Simulation summary

tetragonal TiMoRu₃Ni₃ in No. 99 | revTPSS | unit cell volume: 101.6 Å³ | number of formula units Z: 1
monoclinic ordered Mg₀.₅Zn₀.₅Te₀.₁₂₅Se₀.₈₇₅ in No. 6 | GGA-PBE | unit cell volume (16 atoms): 416.7 Å³